| Crystal | Space group | Case | experimental value | Theory | Remark | Result |
|---|---|---|---|---|---|---|
| chalcopyrite BeSiAs2 | I-42d | - | - | DD-RSH-CAM with spin-orbit coupling | - | calculated excess of the least direct gap over the band gap by DD-RSH-CAM 0.01 eV |
| GaAl2P3 | Cc | +2% uniaxial strain along [100] | - | PBEsol | - | electron effective mass 0.34 m_e |
| P42/mnm MgSb2O6(100) on Fd-3m Ge(100) | - | - | - | r2SCAN+rVV10 | - | work of separation 1.82 J/m²; shortest distance across 1.68 Å; interface dipole 2.48 eV |
| K2SmP2S7 | C2, no. 5 | - | - | r2SCAN+rVV10 and r2SCAN | - | largest longitudinal e 0.16 C/m²; largest longitudinal d 3.5 pC/N; largest longitudinal g 44.0 mV m/N; largest thickness coupling k2 0.6 %; largest shear thickness coupling k2 0.7 %; largest clamped film e31f 0.10 C/m² |
| double perovskite Ba2FeWO6 | Fm-3m, no. 225 | (100) facet | - | r²SCAN | - | work function 1.3 eV |
| Y6MgIn | P4/mmm, no. 123 | - | - | r²SCAN | - | states at the Fermi level per eV per atom of its element (Y 4d) 1.04; states at the Fermi level per eV per atom of its element (In 5s) 0.013; states at the Fermi level per eV per atom of its element (In 5p) 0.22 |
| MgCd2Zn2O5 | Cc | - | - | r²SCAN | - | energy relative to the Imm2 order 5.247 meV/atom |
| 2H-MoSe2 | P63/mmc | - | smallest direct gap 1.57 eV (300 K, A exciton transition energy, exciton binding not added) | HSE06 | - | calculated least direct gap 1.96 eV |
| ZnScAlS4 | Imma | at 300 K | - | r²SCAN | - | cubic forces at classical thermal displacements percent of harmonic 18; four phonon percent of heat carrying phonons scattering 5; tunnelling percent of conductivity 4 |
| amorphous Al57Si36Y7 oxide | - | - | - | r2SCAN+rVV10 | a learned potential made the glass | electronic dielectric constant 2.64; static dielectric constant 7.26 |
| KLiTlCl3 | P21/m, no. 11 | - | - | r2SCAN+rVV10 | - | hole mass (along b) 6.2 m_e; hole mass (at 3° from [101]) 8.1 m_e |
| K2Zn2Be3F12 | P213, no. 198 | - | - | r²SCAN | - | field gradient Vzz (Be) 0.076 ×10²¹ V/m²; field gradient's asymmetry (Be) 0.54; quadrupole coupling size (Be) 0.098 MHz; highest NQR line (Be) 0.051 MHz |